First-principles data

Task: estimate the r2SCAN meta-GGA result for monoclinic CoCuS4 (space group P2/m).
Answer: volume magnetization μ_0M 0.14 T and spin polarization at the Fermi level 17 %

Q: What does r2SCAN+U give for Rb4UBr7 (space group C2/m)?
A: The volume magnetization μ_0M is 0.066 T.

Q: What does r2SCAN+U+rVV10 give for monoclinic MnAgBr6 (space group C2/m)?
A: The volume magnetization μ_0M is 0.20 T and the spin polarization at the Fermi level is 51 %.

Q: What does r2SCAN+U give for monoclinic W4O24P5 (space group Cc)?
A: The volume magnetization μ_0M is 0.024 T.

Task: estimate the r2SCAN meta-GGA result for SrCrNpO6 (space group P-31c).
Answer: volume magnetization μ_0M 0.27 T

Q: What does r2SCAN+rVV10 give for Ag2IrBr4F2 (space group C2/m)?
A: The volume magnetization μ_0M is 0.059 T and the spin polarization at the Fermi level is -93 %.

Task: estimate the r2SCAN+U+rVV10 result for TlPbVCl6 (space group P312).
Answer: volume magnetization μ_0M 0.086 T

Q: What does r2SCAN meta-GGA give for tetragonal Rh4Ni4Fe (space group I4/mmm)?
A: The volume magnetization μ_0M is 0.98 T and the spin polarization at the Fermi level is -30 %.